Calculated properties

Ta2Si (ditantalum silicide) [No. 180] was studied in r2SCAN meta-GGA, where its misfit strain for the best symmetry-preserving match to ZnO(0001) equals 11.6 %, its area of the smallest interface cell matching the ZnO(0001) substrate to within 2% equals 63 Å², its misfit strain ε on the ZnO(0001) substrate (optimal simple match with symmetry preserved) equals 11.6 % and its in-plane strain for the best simple epitaxial match to (0001)-oriented ZnO equals 11.6 %.